Simulation summary

Al$_3$Li$_2$ in No. 141 by r²SCAN → volume 18 Å³ per atom
Zn$_2$SrSb$_2$ in No. 164 by GGA-PBEsol → lowest optical phonon at the zone centre (negative if imaginary) 32.36 cm⁻¹